DFT results

At the DFT-r2SCAN level, LaCuSn (space group P63/mmc) shows an E above hull of 0.0 meV/atom, a cohesive energy (E_coh) of 4.36 eV per atom, a N(EF) of 0.17 per eV per atom, a band value of the electronic specific heat coefficient of 1.20 mJ/(mol K²), a density of 7.06 g/cc and a formation energy with SOC of -0.670 eV per atom.